CdCl2 in R-3m was studied in rev-vdW-DF2, where its volume of the unit cell (hexagonal axes, Z = 3) equals 225.3 Å³. EuVO4 in I41/amd was studied in BEEF-vdW, where its unit cell volume (Z = 4) equals 356.2 Å³ and its volume per atom equals 14.84 Å³. Within PBEsol, HfSnSiGeO8 in I-4m2 is found to have a unit cell volume of 266.5 Å³ and a number of atoms in the cell of 24. Within MACE-MPA-0 (machine-learned potential), Cr2AsSb in No. 187 is found to have a unit-cell volume of 74.15 Å³ and a number of formula units Z of 1. Ta5SbAs3 in No. 8 was studied in PBEsol, where its unit cell volume (Z = 2) equals 333.7 Å³. Within PBEsol, Pb3Zn4S4 in No. 156 is found to have a cell volume V (11 atoms) of 253.1 Å³. Rb2Ag2TiSe4 in No. 21 was studied in optB88-vdW, where its unit cell volume (18 atoms) equals 530.0 Å³ and its volume per atom equals 29.44 Å³. CaCdCr4O8 in No. 59 was studied in PBE+U, where its unit-cell volume equals 341.3 Å³ and its number of formula units Z equals 2. MgPtIn in No. 107 was studied in r²SCAN+SOC, where its cell volume equals 107.0 Å³ and its number of atoms in the cell equals 6. ZrAuGa in No. 187 was studied in r²SCAN+SOC, where its volume of the conventional unit cell equals 110.6 Å³ and its number of atoms in the cell equals 6. Within MS2, dimorphite (As4S3) is found to have a volume of the unit cell (Z = 4) of 832.7 Å³. Within HSE06, TaSb in No. 198 is found to have a volume of the conventional unit cell of 157.2 Å³ and a number of atoms in the cell of 8.